DFT results

crystal; space group; system; functional; result
EuZn2P2; P-3m1; -; LAK; formation energy -0.84 eV/atom
4H-gold; P63/mmc; -; r2SCAN meta-GGA; resistivity times mean free path along worst axis 10.6 ×10⁻¹⁶ Ω m²
Zn2(TeO3)Cl2; Pccn; -; r²SCAN + SOC; r2SCAN gap with the coupling 4.01 eV
Sr2PdTeO6; C2/m; -; r2SCAN meta-GGA; static dielectric constant 11.6
BaMn(CO3)F2; P63/m; -; HSE06 hybrid DFT; sizes of the largest moments within atomic spheres (Mn) 4.16 μB
Cd4TeSeS2; I-42m; -; r²SCAN+rVV10; "rms displacement at 298 K (Cd, c) 0.145 Å; rms displacement at 298 K (Cd, perpendicular to c) 0.144 Å; rms displacement at 298 K (Te, c) 0.125 Å; rms displacement at 298 K (Te, perpendicular to c) 0.129 Å; rms displacement at 298 K (Se, c) 0.121 Å; rms displacement at 298 K (Se, perpendicular to c) 0.130 Å"
Ba2MgB6O12; R-3; vacant Mg site (Va_Mg); HSE06 hybrid DFT; "transition level above valence band (+2/+1) 0.67 eV; transition level below conduction band (+2/+1) 6.52 eV"
ReNClF5; P21/m; -; r²SCAN+rVV10; "hole mass (along b) 3.5 m_e; hole mass (at 12° from [101]) 5.6 m_e; hole mass (at 5° from [10−1]) 11 m_e"